Calculated properties

DFT-HSE06 run on tetragonal LiLa2AuO2Se2 (P-4m2) finished: calculated energy gap = 2.2 eV
PBEsol+SOC run on eta-AuSn4 (Ccce) finished: N(E) within ~0.2 eV of E_F = 0.452 states/eV per atom
r2SCAN with HSE06 band edges run on bodieite (Bi2(SO4)(TeO3)2), substitutional chlorine on the oxygen site (Cl_O), Wyckoff position 8f (0.2, 0.27, 0.62), at the chemical potential limit most favorable to the defect (remark: further charges may be stable) finished: defect formation energy at mid-gap = 1.38 eV
DFT-r2SCAN run on orthorhombic YAgZn2 (Cmcm) finished: V_zz at the Y nucleus = 2.37 ×10²¹ V/m², (V_xx − V_yy)/V_zz at the Y site = 0.32, V_zz at the Ag nucleus = 6.12 ×10²¹ V/m², (V_xx − V_yy)/V_zz at the Ag site = 0.85, V_zz at the Zn nucleus = -2.39 ×10²¹ V/m², (V_xx − V_yy)/V_zz at the Zn site = 0.83
HSE06 + spin-orbit coupling run on junction between GaSb and Hg0.1875Zn0.8125Te on GaSb(110) finished: valence band offset ΔE_v (positive if lower in Hg0.1875Zn0.8125Te) = 0.540 eV, calculated E_g(GaSb) = 0.593 eV, calculated E_g(Hg0.1875Zn0.8125Te) = 1.453 eV
DFT-r2SCAN run on orthorhombic KHoMo2O8 (Pbcn) finished: ω_max = 971 1/cm, first moment of the normalized phonon density of states = 364 1/cm, Debye temperature from the first moment of the phonon density of states = 698 K, largest phonon band gap = 230 1/cm, vibrational energy at 0 K = 67.7 meV/atom, mass-specific isochoric heat capacity at 298 K = 0.432 kJ/(kg K)
r2SCAN+rVV10 run on WSi2(101) grown on Sb2Te3(0001) finished: closest atomic contact across the interface = 2.48 Å, interface dipole Δ = 0.55 eV
DFT-r2SCAN run on trigonal Y3Ag2Ga (P-3m1) finished: stiffness coefficient c11 = 115 GPa, stiffness coefficient c12 = 54.6 GPa, stiffness coefficient c13 = 47.0 GPa, stiffness coefficient c33 = 120 GPa, stiffness coefficient c44 = 28.8 GPa, stiffness coefficient c14 = 8.7 GPa
DFT-PBEsol run on tetragonal Zr6Ti4AgAu (I4/mmm) (remark: without LO-TO splitting) finished: ω_max(Γ) = 232 1/cm
r2SCAN+rVV10 run on monoclinic SnBiS (C2/m) finished: distance from tin to the closest atom in its first coordination shell = 2.435 Å, longest Sn bond length in the first coordination shell = 2.435 Å
DFT-r2SCAN run on orthorhombic Ca4Al3Sn (Pmm2) (remark: metallic, and in good metals electrons carry most of the heat) finished: K/μ = 1.51, speed of sound (longitudinal) = 5.31 km/s, shear wave velocity = 3.15 km/s, average elastic wave velocity v_m = 3.49 km/s, T_D = 338 K, lower limit of lattice thermal conductivity = 0.68 W m⁻¹ K⁻¹
DFT-r2SCAN run on Y2TaC2 (C2/c) finished: Ta–C nearest-neighbor distance = 2.09 Å, Y–C nearest-neighbor distance = 2.50 Å
DFT-r2SCAN run on GaAlO3 (Pna21), at 600 K finished: upper cut-off frequency enclosing 50% of the integrated spectral thermal conductivity κ(ω) for 100 nm grains = 82 1/cm, upper cut-off frequency enclosing 90% of the integrated spectral thermal conductivity κ(ω) for 100 nm grains = 378 1/cm
DFT-r2SCAN run on orthorhombic Hf3Fe4P4 (Immm) finished: Fe–P nearest-neighbor distance = 2.29 Å, Hf–P nearest-neighbor distance = 2.64 Å
DFT-r2SCAN run on HfPd9Zn2 (P4/mmm) finished: stiffness coefficient c11 = 211 GPa, stiffness coefficient c12 = 155 GPa, stiffness coefficient c13 = 157 GPa, stiffness coefficient c33 = 204 GPa, stiffness coefficient c44 = 82.1 GPa, stiffness coefficient c66 = 77.6 GPa
DFT-r2SCAN run on tetragonal ordered BaHf0.25Ti0.75O3 (I4mm) finished: bulk modulus (K) = 151 GPa
DFT-r2SCAN run on Na4PdIn3O8 (C2/m) finished: Neel temperature = 16 K, magnetic transition temperature from mean-field theory (MFT) = 31 K, asymptotic Curie temperature = -38 K, magnon bandwidth W = 18 meV, largest spin-wave velocity = 15 km/s, velocity of the slowest spin waves = 0.83 km/s
r2SCAN with HSE06 band edges run on orthorhombic Mg2CdS3 (Fdd2), sulfur vacancy (V_S), on the 16b lattice site at 0.01, 0.08, 0.88 (remark: further charges may be stable) finished: PL band width W(300 K) for hole capture by the +1 state = 0.60 eV
DFT-HSE06 run on triclinic C9H6N6 (P-1) finished: calculated energy gap = 4.3 eV
DFT-PBEsol run on monoclinic LaLu5Bi2O6 (Cm) finished: formation energy per atom = -2.8 eV atom⁻¹
PET-OMAD-S (machine-learned potential) run on Nb4CdC2As (P-6m2) finished: second-order elastic constant C44 = 75.76 GPa, Poisson's ratio (Hill) = 0.286, isotropic aggregate V_P = 5.537 km/s, v_t (polycrystal) = 3.031 km/s, Debye temperature Θ_D from the average sound velocity = 409.7 K
DFT-PBEsol run on TaNb3N4 (Cmm2) finished: bulk modulus B_0 = 344 GPa
DFT-HSE06 run on zircon (ZrSiO4), complex formed by substitutional fluorine on the oxygen site and substitutional phosphorus on the silicon site (F_O–P_Si) (remark: some electrons of F_O–P_Si(-4) may be the host's own; shallow levels aren't counted) finished: lowest stable charge state = -4 e
DFT-r2SCAN run on amorphous (La2O3)0.6(ZrO2)0.4 (remark: a learned potential made the glass) finished: static dielectric constant ε_0 = 26.3
PET-OMat-S (machine-learned potential) run on ZnSn2 (Fm-3m) finished: G_VRH = 10.45 GPa, Hill-averaged Young's modulus = 29.29 GPa, second-order elastic constant C11 = 85.59 GPa, second-order elastic constant C12 = 32.02 GPa, second-order elastic constant C44 = 4.88 GPa, Poisson's ratio (Hill) = 0.402
evGW0@r2SCAN run on GaAlBP3 (P3m1), -0.75% biaxial strain in the (0001) plane finished: calculated energy gap = 1.8 eV
DFT-r2SCAN run on Sc2IrSn (P4/mmm), 193Ir Mössbauer spectrum finished: isomer shift at Ir nuclei with respect to a metallic Ir absorber = 1.29 mm/s
DFT-PBEsol run on tetragonal Pt6CdAl (P4/mmm) finished: bulk modulus B_0 = 237 GPa
DFT-r2SCAN run on tetragonal Ni15PtAl4 (P4/mmm) finished: mean net atomic charge of Ni from Bader analysis = -0.50 e, mean net atomic charge of Pt from Bader analysis = -0.65 e, mean net atomic charge of Al from Bader analysis = 2.03 e
r2SCAN+rVV10 run on triclinic C20H20Cl2MnN4O2 (P-1) finished: H–O nearest-neighbor distance = 0.98 Å, H–C nearest-neighbor distance = 1.08 Å, N–C nearest-neighbor distance = 1.33 Å, minimum C–C interatomic distance = 1.38 Å, Mn–O nearest-neighbor distance = 2.21 Å, H–Cl nearest-neighbor distance = 2.27 Å
SevenNet-0 (machine-learned potential) run on tetragonal NdSCl (P4/nmm) finished: second-order elastic constant C44 = 21.49 GPa, Poisson's ratio (Hill) = 0.336, isotropic aggregate V_P = 4.540 km/s, v_t (polycrystal) = 2.256 km/s, Debye temperature Θ_D from the average sound velocity = 266.2 K
DFT-PBEsol run on Mg2V2O7 (C2/m), -1.5% biaxial strain in the (100) plane finished: calculated lowest direct band-gap energy E_dir = 2.788 eV